First-principles data

Tl2CN2 in I4/mmm by r²SCAN+rVV10 -> conventional cell volume (Z = 2) 200.0 Å³
AlRu3Sc2 in Cmmm by PET-OMat-S (machine-learned potential) -> volume of the conventional unit cell 186.6 Å³, number of atoms in the cell 12
AgAsS2 in Cc by DFT (PBE) -> volume of the conventional unit cell (16 atoms) 348.8 Å³
PtS2Se2Ti in P-3m1 by HSE06+D3(BJ) -> unit cell volume (6 atoms) 113.5 Å³
BaHf2O6Sn in P4/mmm by MACE-MPA-0 (machine-learned potential) -> cell volume 145.7 Å³, number of atoms in the cell 10, volume per atom 14.57 Å³
Ta2VFe3 in R-3m by DFT (PBEsol) -> volume of the conventional unit cell (hexagonal axes) 231.9 Å³, number of formula units Z 3
GaInSSe in R3m by DFT (PBEsol) -> unit cell volume (hexagonal axes, 12 atoms) 255.0 Å³, volume per atom 21.25 Å³
Y4Al2O9 in P21/c by DFT (r2SCAN) -> unit cell volume (Z = 4) 815.1 Å³, volume per atom 13.58 Å³